DFT results

## Co1 S3 Sb1 (Pnma, No. 62), Te dopant on a Sb site, under the most favorable growth conditions for the defect
r2SCAN with HSE06 band edges results
remark: further charges may be stable
ΔHf (EF = E_VBM + Eg/2): 0.77 eV